- TiWVN3 [Imm2]: GGA-PBEsol unit cell volume 111.5 Å³, number of atoms in the cell 12
- HfWSn2Si4O16 [P-4m2]: GGA-PBE unit cell volume (Z = 1) 264.4 Å³
- Be3(SH)2Se2 [Fdd2]: r2SCAN+rVV10 unit-cell volume 1143 Å³, number of formula units Z 8, volume per atom 15.88 Å³
- MoCuNi2 [I-4m2]: AM05 unit cell volume (8 atoms) 93.90 Å³
- WOs3 [P6_3/mmc]: GGA-PBE conventional cell volume (Z = 4) 235.5 Å³
- Sc2InP [R-3m]: GAM unit cell volume (hexagonal axes, Z = 3) 265.4 Å³
- NaLiO [F-43m]: GGA-PBEsol conventional cell volume (12 atoms) 137.9 Å³
- Sr2LaRuO6 [P4/mmm]: GGA-PBEsol conventional cell volume 153.2 Å³, number of formula units Z 1, volume per atom 15.32 Å³
- TaMo2 [Fmmm]: EAM (force field) unit cell volume 195.3 Å³, number of formula units Z 4, volume per atom 16.27 Å³
- AuCdGa4 [Pmn21]: PET-OMat-S (machine-learned potential) unit-cell volume 244.8 Å³, number of atoms in the cell 12, volume per atom 20.40 Å³
- Fe2NiP [I-4]: GGA-PBE cell volume V (Z = 8) 360.6 Å³
- LaGd3O4Cl4 [Amm2]: PBE+U cell volume (24 atoms) 441.8 Å³